DFT results

Crystal & Symmetry & Functional & Remark & Result \\
\hline
C$_{13}$H$_{19}$ClINO & P-1, triclinic & r²SCAN+rVV10 & - & unit cell volume (72 atoms) 750.2 Å³ \\
Re$_2$Cr & P-3m1, trigonal & PBEsol & - & unit cell volume 41.14 Å³; number of formula units Z 1 \\
SnGe$_3$ & P3m1, trigonal & LDA & - & unit cell volume 99.94 Å³; number of formula units Z 1; volume per atom 24.98 Å³ \\
Ag$_2$S$_2$O$_5$ & P1, triclinic & r²SCAN+rVV10 & - & unit cell volume 865.6 Å³; number of atoms in the cell 63; volume per atom 13.74 Å³ \\
gallium mononitride & - & SevenNet-l3i5+D3(BJ) (machine-learned potential) & - & unit cell volume 45.98 Å³; number of atoms in the cell 4 \\
Ta3VC2N2 & P3m1 & PBEsol & - & unit cell volume 83.38 Å³; number of formula units Z 1 \\
BaIr$_2$BAs & I4mm, tetragonal & r²SCAN & - & unit cell volume 194.1 Å³; number of formula units Z 2 \\
Zr2I5Cl & Amm2 & HSE06+D3(BJ) & doubtful: this method may have relaxed the cell to another structure than the given one & unit cell volume 553.9 Å³; number of atoms in the cell 16; volume per atom 34.62 Å³ \\
SrBi$_2$Ga$_2$O$_7$ & R32, rhombohedral & MACE-MPA-0 (machine-learned potential) & - & unit cell volume (hexagonal axes, Z = 3) 648.0 Å³ \\
VMo$_2$B$_2$ & P4/mbm, tetragonal & HISS+SOC & - & unit cell volume (10 atoms) 105.2 Å³ \\
Ru$_3$PtAl$_4$ & Pmmm, orthorhombic & r²SCAN & - & unit cell volume (8 atoms) 107.4 Å³; volume per atom 13.43 Å³ \\
SrLaO$_2$(O$_2$) & Cm, monoclinic & r²SCAN & - & unit cell volume (12 atoms) 199.0 Å³ \\
HoSCl & Pmmn, orthorhombic & SevenNet-0+D3(BJ) (machine-learned potential) & - & unit cell volume (Z = 2) 152.9 Å³; volume per atom 25.48 Å³ \\
SrPdP & Amm2 & vdW-DF2 & - & unit cell volume (Z = 2) 143.9 Å³ \\
YZrCu$_2$Ga$_2$ & P-6m2, hexagonal & optB88-vdW & - & unit cell volume (Z = 1) 107.9 Å³ \\
ScZrTc$_4$ & P6$_3$mc, hexagonal & r²SCAN & - & unit cell volume (Z = 2) 202.6 Å³ \\